Simulation summary

In2Pt3 (space group P6_3/mmc, hexagonal), p-type carriers
functional: r2SCAN+SOC
remark: The undoped crystal's own electrons and holes change the coefficient by 10 μV/K or more up to 10²¹ per cm³ at 300 K, up to 10²¹ at 600 K and up to 10²¹ at 900 K, and the second set's often at heavier doping and lower temperature too. Those values, of which some even have their sign reversed, hang on the overlap, and on giving electrons and holes the same relaxation time
Seebeck coefficient at 300 K (doping 1e+18 per cm³): 3 μV/K
Seebeck coefficient at 300 K (doping 1e+19 per cm³): 3 μV/K
Seebeck coefficient at 300 K (doping 1e+20 per cm³): 6 μV/K
Seebeck coefficient at 300 K (doping 1e+21 per cm³): 16 μV/K

amorphous Ga52In35W13 oxide
functional: r²SCAN
remark: a learned potential made the glass
static dielectric constant: 14.472

AgSn (space group P6_3/mmc, hexagonal)
functional: GGA-PBEsol
density of states within about 0.2 eV of the Fermi level: 0.358 states/eV per atom
mean Fermi velocity: 11.56 10⁵ m/s
energy relative to the CsCl type structure: -80.04 meV/atom

Sn3TeS8 (space group R-3m), electrons
functional: HSE06+SOC
highest power factor over relaxation time (with a coefficient of at least 100 microvolt per K, 900 K): 28 ×10¹⁰ W/(m K² s)

Ag7CoF12 (space group P-1, triclinic)
functional: HSE
sizes of the largest moments within atomic spheres (Co): 3.17 μB
sizes of the largest moments within atomic spheres (Ag): 0.52 μB
sizes of the largest moments within atomic spheres (F): 0.12 μB

Bi2STe2 (space group R3m, rhombohedral)
functional: r²SCAN
remark: signs depend on the cell's orientation
second-harmonic coefficient (d22): 275 pm/V
second-harmonic coefficient (d31): 167 pm/V
second-harmonic coefficient (d33): 117 pm/V

PbPd6Bi (space group Amm2)
functional: r²SCAN
calculated band gap: 0.0 eV

Cu2Mg3Rh (space group P4/mmm, tetragonal)
functional: PET-OMAD-S (machine-learned potential)
elastic constant C44: 63.66 GPa
Poisson's ratio (Hill average): 0.289
longitudinal speed of sound in a polycrystal: 4.951 km/s
transverse speed of sound in a polycrystal: 2.699 km/s
elastic Debye temperature: 363.9 K

Co2F2O3Te (space group Pnma, orthorhombic), (010) surface, F termination above Co
functional: r2SCAN+U
moment within spheres of topmost atoms (Co): 2.52 μB

SrMg2H6 (space group P-31m)
functional: HSE
lowest optical phonon at the zone centre (negative if imaginary): 116.1 cm⁻¹

Hg4Se3Te (space group Cm, monoclinic)
functional: Stillinger-Weber (force field)
lowest optical phonon at the zone centre (negative if imaginary): 42.37 cm⁻¹

CrIn2O6V (space group R3, rhombohedral), at 600 K
functional: r2SCAN+U
frequency below which heat is carried in 100 nm grains (50%): 83 cm-1
frequency below which heat is carried in 100 nm grains (90%): 245 cm-1

Mn2O14RaSi4Sr2 (space group C2, monoclinic)
functional: r2SCAN+U
magnetisation: 0.31 T

IrLaPRhSn (space group P4/nmm, tetragonal)
functional: r²SCAN
states at the Fermi level: 0.36 per eV per atom

C3Cl2O3Os (space group C2/m, monoclinic)
functional: HSE
calculated band gap: 4.0 eV

Ca3S2Se (space group P-3m1, trigonal)
functional: r²SCAN
lowest optical phonon at the zone centre (negative if imaginary): 111.9 cm⁻¹
mean lattice thermal conductivity at 300 K: 10.62 W/(m K)
lattice thermal conductivity across the c axis at 300 K: 11.20 W/(m K)
lattice thermal conductivity along the c axis at 300 K: 9.441 W/(m K)
mean lattice thermal conductivity at 300 K with a single isotope of each element: 11.25 W/(m K)

AuSrZn3 (space group I4mm, tetragonal), (001) surface, Zn termination above 2 Zn
functional: r²SCAN
work function: 4.2 eV

AsO4V (space group P2_1/c, monoclinic)
functional: r²SCAN
elastic constant (C44): 25.1 GPa
elastic constant (C55): 45.4 GPa
elastic constant (C66): 49.5 GPa
elastic constant (C15): 16.3 GPa
elastic constant (C25): -3.3 GPa
elastic constant (C35): -11.1 GPa

hexagonal BN(0001)/Al4CO4(110) interface
functional: r2SCAN+rVV10
work of separation: 0.395 J/m²
shortest distance across: 1.53 Å
interface dipole: 0.317 eV

Ca8CuZn2 (space group Cm, monoclinic)
functional: r²SCAN
nearest neighbours (Ca–Zn): 3.02 Å
nearest neighbours (Ca–Cu): 3.04 Å

CaAuAs (space group P63/mmc)
functional: r2SCAN+SOC
remark: The undoped crystal's own electrons and holes change the coefficient by 10 μV/K or more up to 10²⁰ per cm³ at 300 K, up to 10²⁰ at 600 K and up to 10²⁰ at 900 K, and the second set's often at heavier doping and lower temperature too. Those values hang on the overlap, and on giving electrons and holes the same relaxation time. r2SCAN can close a real gap
undoped carriers of each sign (300 K): 4.5e+19 per cm³
undoped carriers of each sign (600 K): 6.2e+19 per cm³
undoped carriers of each sign (900 K): 9.2e+19 per cm³

B19 MoPt
functional: PBEsol+SOC
plasma energy: 4.9 eV
root mean square Fermi speed: 0.39 ×10⁶ m/s
coupling weighted logarithmic mean phonon energy: 20 meV
coupling weighted root mean square phonon energy: 21 meV
lambda times mean square phonon energy: 220 meV²
phonon energy below which half of lambda lies: 20 meV

BiIr5Sn6 (space group I4mm, tetragonal), (111) surface
functional: r²SCAN
surface energy: 1.1 J/m²

K3NdSi2O7 (space group P63/mcm)
functional: r2SCAN shifted to the HSE06 gap
refractive index at 589 nm (across c): 1.62
refractive index at 589 nm (along c): 1.63